At the r²SCAN+rVV10 level, Sn2SeS (Pmn2_1) shows a unit cell volume (8 atoms) of 207.2 Å³.
According to r2SCAN meta-GGA, Pd2Mg5Ca3 (P4/mbm) has a unit cell volume (Z = 2) of 489.6 Å³.